Formula, Space group, Case, Theory, Remark, Surface energy [J/m²]
(100) cubic TiCoPtZn surface, No. 216, half a layer of CoPt termination above TiZn, r2SCAN, -, 2.51
(112) tetragonal CoNiIr2 surface, No. 119, -, r2SCAN, -, 2.24
(001) tetragonal WPd4 surface, No. 87, 9.6 Å film, LDA, doubtful: it includes the strain energy of another functional's geometry, 2.68
(110) tetragonal CuHg2AlS4 surface, No. 121, -, r2SCAN, -, 0.39
RbTiBr3, P-1, "(011) surface, ending in RbBr over 2 Br", r2SCAN+U+rVV10, -, 0.17
Pd8Si, I4/mmm, (411) surface, r2SCAN, -, 1.48
(010) orthorhombic LaPdIn4 surface, No. 63, half a layer of In termination above In, r2SCAN, -, 0.84
Ba2Cu2HfS5, C2/m, "(010) surface, 3.9 Å film", PBEsol, -, 0.49
Ba2Zn(PO4)2, C2/m, (20-1) surface, r2SCAN, -, 0.53
(2-1-12) trigonal NaFeO2 surface, No. 159, -, r2SCAN, may be polar, 0.82
(0001) rhombohedral IrSiTe3 surface, No. 148, -, r2SCAN+rVV10, -, 0.16
(0001) rhombohedral ordered GaGe0.5Si0.5Te surface, No. 160, -, r2SCAN+rVV10, -, 0.13
(120) orthorhombic SiS2 surface, No. 72, -, r2SCAN+rVV10, -, 0.12
α-PdBi2, C2/m, "(010) surface, ending in half a plane of PdBi2 over PdBi2", r2SCAN, -, 0.69
URuSi, Pnma, (101) surface, r2SCAN, -, 1.46
(100) tetragonal Mg6AuGa surface, No. 139, 4.9 Å film, AM05, doubtful: it includes the strain energy of another functional's geometry, 0.82